DFT results

DFT-r2SCAN predicts that Cs₂Li₂GeO₄ [P1̄, #2] has a C_V,m at 50 K of 52.2 J/(mol K), a C_V,m at 100 K of 92.7 J/(mol K), a C_V,m at 200 K of 147.6 J/(mol K), a C_V,m at 298 K of 178.2 J/(mol K), a C_V,m at 600 K of 209.7 J/(mol K) and a C_V,m at 1000 K of 218.7 J/(mol K).